Simulation summary

crystal & symmetry & functional & magnetic moment per formula unit [μB] \\
\hline
ScHf$_2$Ti$_5$N$_8$ & I4/mmm & DFT (PBEsol) & 0.00 \\
BaCoO3 & Pm-3m & r²SCAN+U & 3.11 \\
CsPbBrCl$_2$ perovskite & P4/mmm & r²SCAN+rVV10 & 0.00 \\
FeCo2P & I-4 & r2SCAN meta-GGA & 4.82 \\
Sc$_2$TiZn$_6$ & P6/mmm & MS-PBEl & 1.22 \\
LaPt$_3$ & I4$_1$/amd & r2SCAN meta-GGA & 0.00 \\
SrCaSe$_2$ & R$\bar{3}$m & r2SCAN meta-GGA & 0.00 \\
Ni$_3$InP$_5$ & P4/mbm & r²SCAN+rVV10 & 0.00 \\